When Sr<sub>2</sub>CaWN<sub>4</sub> (Pmn2<sub>1</sub>) is calculated with r²SCAN shifted to the HSE06 gap, the n<sub>a</sub>(589 nm) is 2.31, the refractive index at 589 nm for light polarized along b is 2.30 and the real part of the refractive index for E ∥ c at 589 nm is 2.28.
We ran r²SCAN shifted to the HSE06 gap on Ba<sub>2</sub>Cu<sub>2</sub>PuS<sub>5</sub> (C2/m) and found that its real part of the refractive index for E ∥ c at 589 nm is 2.59, its index of refraction for 589 nm light polarized perpendicular to the bc-plane is 2.67 and its refractive index at 589 nm for light polarized along b is 2.84.
When KNaCeCl<sub>6</sub> (P-31c) is calculated with r²SCAN+rVV10 shifted to the HSE06 gap, the n<sub>o</sub>(589 nm) is 1.78 and the real part of the refractive index for E ∥ c at 589 nm is 1.76.
When AgIn2Te3At (Cm) is calculated with r²SCAN+rVV10 shifted to the HSE06 gap, the refractive index at 589 nm for light polarized along b is 3.09, the refractive index for 589 nm light polarised at an angle of 31° to the a-axis is 3.31 and the refractive index n for 589 nm light polarised at 21° to the c axis is 3.46.
When Rb<sub>2</sub>AgPu<sub>3</sub>O<sub>12</sub> (R-3m) is calculated with r²SCAN shifted to the HSE06 gap, the n<sub>o</sub>(589 nm) is 2.66 and the real part of the refractive index for E ∥ c at 589 nm is 2.38.
When Cs<sub>6</sub>PbS<sub>4</sub> (P6<sub>3</sub>mc) is calculated with r²SCAN+rVV10 shifted to the HSE06 gap, the n<sub>o</sub>(589 nm) is 2.27 and the real part of the refractive index for E ∥ c at 589 nm is 2.18.
When AgPbAsO4 (P-1) is calculated with r²SCAN shifted to the HSE06 gap, the refractive index for 589 nm light polarised at an angle of 43° to the a-axis is 2.09, the n(589 nm) at 37° from the b axis is 2.13 and the refractive index n for 589 nm light polarised at 40° to the c axis is 2.16.
When BaMgSn (P63/mmc) is calculated with r²SCAN shifted to the HSE06 gap, the n<sub>o</sub>(589 nm) is 2.54 and the real part of the refractive index for E ∥ c at 589 nm is 3.49.